DFT (r2SCAN) gives the (001) surface of monoclinic Al2SrO4 (space group C2) (terminated by Al over O, from the bulk band edges) a valence band maximum below the vacuum level of 6.87 eV. r²SCAN+rVV10 predicts that tetragonal VSiTe (space group P4/nmm) has an abs. cross section per particle volume (small sphere in water, 400–700 nm) of 10 μm²/μm³ and an abs. cross section per particle volume (small sphere in water, 700–1350 nm) of 3.4 μm²/μm³. r²SCAN+rVV10 gives AgSc5Se8 (space group F-43m) a hydrostatic pressure coefficient of the energy gap of -27.5 meV/GPa, a computed bandgap volume deformation potential αV of 1.84 eV, a computed rate of change of the minimum vertical gap with the natural logarithm of volume of 1.84 eV and an incompressibility K of 66.8 GPa. PBEsol+DMFT predicts that Mn3Fe3Ge2 (space group Pmmn) (2 + 2 superlattice) has a max. long-lived d moment (PM state) of 2.522 μ_B and a largest equal-time local magnetic moment of any d shell of 2.906 μ_B. vdW-DF-cx predicts that the (010) surface of monoclinic Al3ZnSr2 (space group Cm) (11.7 Å film) has a mean density of states in a window of roughly ±0.2 eV centred on EF of 0.612 states/eV per atom. r²SCAN with HSE06 band edges gives Br on the Se site in monoclinic FeSbSe (space group P21/c) a ZPL position for hole capture by a center of charge 0 of 0.64 eV, a reorganization energy for hole capture by the q = 0 defect of 0.12 eV, an average phonon energy for hole capture in charge state 0 of 30 meV, a Huang–Rhys factor S (lower bound, hole capture, q = 0) of 4.2, a classical activation barrier to radiationless hole capture at a centre of charge 0 of 0.53 eV and a free-to-bound emission peak (radiative hole capture, initial q = 0) of 0.51 eV. DFT (r2SCAN) predicts that triclinic Mg2CdO6S (space group P-1) has an average Bader volume of Mg of 5.1 Å^3, an average Bader volume of Cd of 16.0 Å^3, an average Bader volume of S of 3.4 Å^3 and an average Bader volume of O of 15.0 Å^3. HSE06 with spin–orbit coupling predicts that In0.8125Al0.1875As/MgS0.75Te0.25 on InP(110) has a valence band offset Ev(In0.8125Al0.1875As) − Ev(MgS0.75Te0.25) of 1.374 eV, a computed energy gap of In0.8125Al0.1875As of 0.773 eV and a computed energy gap of MgS0.75Te0.25 of 3.026 eV.